GaAlB4 (space group Fmm2, No. 42) | GGA-PBEsol | unit-cell volume 860.6 Å³ | number of atoms in the cell 96
AlAu6Y (space group C2/m, No. 12) | PET-OMAD-S (machine-learned potential) | unit-cell volume (16 atoms) 283.6 Å³
LaB3O6 (space group P2_1, No. 4) | GGA-PBE | unit-cell volume 182.0 Å³ | number of formula units Z 2
Cd4Se3Te (space group Cm, No. 8) | r²SCAN | unit-cell volume 486.5 Å³ | number of formula units Z 2
AlIrO4 (space group P21/c) | r²SCAN | unit-cell volume (Z = 2) 117.4 Å³
SiGeO4 (space group Cmmm, No. 65) | SevenNet-0 (machine-learned potential) | unit-cell volume 106.4 Å³ | number of atoms in the cell 12 | volume per atom 8.865 Å³
PtIrSr2Si2 (space group P-4m2, No. 115) | r²SCAN | unit-cell volume (Z = 1) 147.6 Å³
face-centered cubic Zn | LAK | unit-cell volume 61.27 Å³ | number of atoms in the cell 4
VCuKOF5 (space group Cc, No. 9) | r²SCAN+U | unit-cell volume 530.6 Å³ | number of atoms in the cell 36
MgSiO3 (space group C2/m) | GGA-PBE | unit-cell volume 206.8 Å³ | number of formula units Z 4
BeCO3 (space group Ama2, No. 40) | r²SCAN0 | unit-cell volume (Z = 4) 203.2 Å³ | volume per atom 10.16 Å³
NbAsP (space group C2/m, No. 12) | AM05 | unit-cell volume 201.3 Å³ | number of atoms in the cell 12 | volume per atom 16.78 Å³